| compound | space group | case | functional | electronic heat capacity coefficient γ [mJ/(mol K²)] | measured |
|---|---|---|---|---|---|
| CrV₄ | No. 166 | - | PBEsol+DMFT | 21.530 | - |
| Co | Fm-3m | -1% uniaxial strain along [001] | PBEsol+DMFT | 11.60 | unstrained Co (P63/mmc): Sommerfeld coefficient = 4.73 mJ/(mol K²) (low-temperature specific heat) |
| AlFe₂Zr₂ | No. 71 | - | PBEsol+DMFT | 13.465 | - |
| HfTiAu2 | C2/m | +2.4% uniaxial strain along [100] | PBEsol+DMFT | 26.668 | - |